Q: What does DFT (PBEsol) give for rock-salt magnesium telluride?
A: The cell volume is 206.1 Å³ and the number of atoms in the cell is 8.

Q: What does DFT (PBE) give for BiVN2F2 in No. 65?
A: The unit cell volume is 171.0 Å³ and the number of atoms in the cell is 12.

Q: What does r²SCAN+D3(BJ) give for hafnium titanium sulfide (HfTiS4) in No. 10?
A: The unit cell volume (12 atoms) is 252.1 Å³.

Task: estimate the r²SCAN+D4 result for rhombohedral diantimony triselenide in No. 166.
Answer: cell volume V (hexagonal axes) 408.6 Å³ and number of formula units Z 3

Q: What does MACE-MPA-0 (machine-learned potential) give for Co2GeSi in No. 12?
A: The conventional cell volume is 202.2 Å³ and the number of formula units Z is 4.

Task: estimate the PET-OMat-S (machine-learned potential) result for the Pt-Mn compound Pt7Mn4 in No. 2 (remark: not the ground state).
Answer: unit cell volume 166.6 Å³ and number of atoms in the cell 11

Q: What does DFT (r2SCAN) give for the Fe-Ga compound Fe4Ga in No. 166?
A: The cell volume (hexagonal axes) is 181.1 Å³ and the number of atoms in the cell is 15.

Q: What does DFT (r2SCAN) give for BaGe7As6P6 in P-1?
A: The volume of the unit cell is 463.1 Å³ and the number of formula units Z is 1.

Task: estimate the DFT (PBEsol) result for the Ga-Al compound GaAl in No. 166.
Answer: unit cell volume (hexagonal axes) 100.3 Å³ and number of atoms in the cell 6

Task: estimate the r²SCAN+rVV10 result for BaCaNI in No. 160.
Answer: volume of the conventional unit cell (hexagonal axes) 317.9 Å³ and number of formula units Z 3

Q: What does DFT (r2SCAN) give for Th2ScB6C3 in P6/mmm?
A: The conventional cell volume (12 atoms) is 136.3 Å³.

Task: estimate the MACE-MPA-0 (machine-learned potential) result for wurtzite indium monophosphide.
Answer: unit cell volume 106.7 Å³, number of formula units Z 2 and volume per atom 26.68 Å³

Q: What does DFT (r2SCAN) give for K11La13N2S23 in Pm?
A: The volume of the unit cell is 1370 Å³ and the number of atoms in the cell is 49.

Task: estimate the DFT (PBEsol) result for dihafnium silicide in No. 140.
Answer: unit cell volume (Z = 4) 218.0 Å³

Q: What does DFT (PBE) give for antifluorite rubidium(I) oxide?
A: The unit cell volume is 325.6 Å³ and the number of formula units Z is 4.

Q: What does AM05 give for germanium(IV) oxide in No. 141?
A: The cell volume V is 126.1 Å³ and the number of atoms in the cell is 12.

Task: estimate the DFT (r2SCAN) result for SrLa2F8 in C2/m.
Answer: conventional cell volume (22 atoms) 333.3 Å³

Task: estimate the DFT (PBEsol) result for gamma-trisilicon tetranitride in No. 227.
Answer: cell volume (Z = 8) 464.3 Å³

Q: What does DFT (r2SCAN) give for potassium sodium beryllium fluoride (K3NaBe2F8) in No. 164?
A: The conventional cell volume (14 atoms) is 191.9 Å³.

Q: What does MACE-MPA-0 (machine-learned potential) give for Rb2PbSnIBr5 in No. 47?
A: The cell volume V (Z = 1) is 434.8 Å³.

Q: What does revTPSS give for the Sr-Au-Zn compound Sr2Au3Zn2 in No. 63?
A: The cell volume V is 635.0 Å³ and the number of formula units Z is 4.

Task: estimate the r²SCAN+rVV10 result for sodium praseodymium thulium selenide (Na3Pr2TmSe6) in No. 12.
Answer: cell volume V (Z = 2) 632.4 Å³ and volume per atom 26.35 Å³

Task: estimate the rVV10 result for AuBiPCl in No. 160.
Answer: unit cell volume (hexagonal axes) 321.9 Å³ and number of atoms in the cell 12

Task: estimate the DFT (r2SCAN) result for the Dy-Pd-In compound DyPd2In in No. 225.
Answer: unit cell volume (16 atoms) 305.4 Å³

Q: What does DFT (r2SCAN) give for rhombohedral gallium(III) fluoride?
A: The unit cell volume (hexagonal axes) is 276.6 Å³, the number of formula units Z is 6 and the volume per atom is 11.52 Å³.

Task: estimate the DFT (r2SCAN) result for gold indium antimonide (Au4In3Sb3) in No. 156.
Answer: unit-cell volume 242.0 Å³, number of atoms in the cell 10 and volume per atom 24.20 Å³

Q: What does HSE12 give for Co3Al2Si in P4/mmm (remark: doubtful)?
A: The unit cell volume is 66.75 Å³ and the number of formula units Z is 1.

Task: estimate the DFT (PBEsol) result for barium lanthanum copper antimonide (BaLaCu2Sb2) in No. 164.
Answer: volume of the conventional unit cell (Z = 1) 155.5 Å³

Q: What does r²SCAN+rVV10 give for magnesium antimonide (Mg20Sb13) in No. 2?
A: The unit cell volume (66 atoms) is 1847 Å³.

Q: What does PET-OMat-S (machine-learned potential) give for sodium hafnium arsenide (Na2HfAs2) in No. 164?
A: The unit cell volume is 117.2 Å³ and the number of atoms in the cell is 5.

Task: estimate the r²SCAN+rVV10 result for Y2At3 in C2/m.
Answer: unit cell volume 824.6 Å³ and number of formula units Z 4

Task: estimate the CHGNet 0.3.0 (machine-learned potential) result for paratellurite (tellurium(IV) oxide).
Answer: cell volume V 192.1 Å³ and number of formula units Z 4